According to r2SCAN+U+rVV10, NaSmCoWO<sub>6</sub> (P2<sub>1</sub>, No. 4) has a unit cell volume of 232.4 Å³ and a number of formula units Z of 2.

According to r²SCAN, the gold zinc silver antimonide Au<sub>10</sub>ZnAgSb<sub>2</sub> (I4/mmm, No. 139) has a volume of the conventional unit cell (Z = 2) of 545.8 Å³.